First-principles data

[r2SCAN+rVV10] P21/m MoTe2(001) on C2/m TaSb2(10-1): ideal work of separation (W_sep) = 0.31 J m⁻², minimum atom–atom distance between film and substrate = 3.28 Å, work function of the film minus that of the substrate = -0.14 eV
[r2SCAN meta-GGA] Rh-Sn compound Rh8Sn in I4/mmm, #139: volume-normalised absorption cross-section of a small spherical particle in water over 400–700 nm = 9.2 μm²/μm³, volume-normalised absorption cross-section of a small spherical particle in water over 700–1350 nm = 2.1 μm²/μm³
[HSEsol] Na5YO4 (sodium yttrium oxide) in Pbca, #61: formation enthalpy = -1.87 eV per atom
[r2SCAN meta-GGA] Ni-Ru-Cu compound Ni2RuCu in P4/mmm, #123: unscreened Drude ħω_p = 5.61 eV, minimum Drude plasma frequency over polarization directions = 4.39 eV, negative of the ratio of the real to the imaginary part of the permittivity at 633 nm = 0.75, solar-weighted absorptance of an optically thick sample = 25 %, luminous transmittance of a 10 nm thick film = 14 %, bandwidth of hyperbolic dispersion = 0.00 eV
[r2SCAN meta-GGA] FeTiN2 (iron titanium nitride) in R-3m, #166: mean atomic volume = 9.5 Å³/atom
[r2SCAN meta-GGA] clinobarylite (BaBe2Si2O7): n(Ba 5p) per atom summed over filled states = 5.9, occupied Ba 5p band centre relative to the VBM = -10.08 eV, n(Si 3p) per atom summed over filled states = 0.9, occupied Si 3p band centre relative to the VBM = -4.07 eV, n(O 2p) per atom summed over filled states = 5.1, occupied O 2p band centre relative to the VBM = -2.40 eV
[HSE06 hybrid DFT] glassy Nb–O (28.6 at.% Nb and 71.4 at.% O), Zr at the Nb position (remark: this method missed its lab check; a learned potential made the glass): SD of vertical charge transition level from E_VBM across defect sites (q: 0 → -1) = 0.22 eV
[PET-OMat-S (machine-learned potential)] MgGeN2 in I-42d, at 6 GPa: softest optical mode frequency at q = 0 (negative if unstable) = 248.9 cm^-1, average lattice thermal conductivity at room temperature = 59.52 W m⁻¹ K⁻¹, lattice contribution to the thermal conductivity normal to the c axis at room temperature = 58.95 W m⁻¹ K⁻¹, κL along the c axis at room temperature = 60.67 W m⁻¹ K⁻¹, mean phonon thermal conductivity κph at room temperature, excluding phonon-isotope scattering = 65.98 W m⁻¹ K⁻¹
[rev-vdW-DF2] (AsF5)15(COF4) in Pm, #6: mean atomic volume = 15.2 Å³/atom
[HSE06+BSE] K2NiF4-type Ca2GeO4 in I4/mmm, #139: refractive index at 589 nm including excitonic effects = 2.021
[r2SCAN with HSE06 band edges] Ca3Zn3Te2O12 in Ia-3d, Zn on Te's site, in the growth that favours it most: formation energy at the VBM for charge state -3 = 13.60 eV, formation energy at the VBM for charge state -4 = 17.67 eV
[r2SCAN+rVV10] PbSnSe2 (lead tin selenide) in Amm2, #38, +2% uniaxial strain along [010]: lattice parameter along the a axis = 4.277 Å, b-axis lattice constant = 4.356 Å, cell parameter along the c axis = 11.90 Å, density ρ = 7.247 g/cm³, avg. NN distance rNN = 2.758 Å, minimum first-shell distance around Pb = 2.855 Å
[r2SCAN with HSE06 band edges] RhSb2 (rhodium antimonide) in P21/c, #14, Sb vacancy, site 4e at 0.35 0.64 0.13 (remark: further charges may be stable): unpaired electron count at charge 0 = 1, unpaired electron count at charge -1 = 0.00
[r2SCAN meta-GGA] Rh-Ag-Ga compound RhAg2Ga8 in C2/m, #12: volume-normalised absorption cross-section of a small spherical particle in water over 400–700 nm = 9.7 μm²/μm³, volume-normalised absorption cross-section of a small spherical particle in water over 700–1350 nm = 3.0 μm²/μm³
[r2SCAN meta-GGA] KBiIF3 in C2/m, #12: energy above the hull (EAH) = 23 meV/atom, cohesion energy = 3.48 eV per atom, density ρ = 5.26 g/cm³, formation energy per atom including spin-orbit coupling = -2.218 eV per atom
[r2SCAN meta-GGA] Mn-Rh-Ir compound MnRh2Ir in I4/mmm, #139: mean atomic volume = 13.8 Å³/atom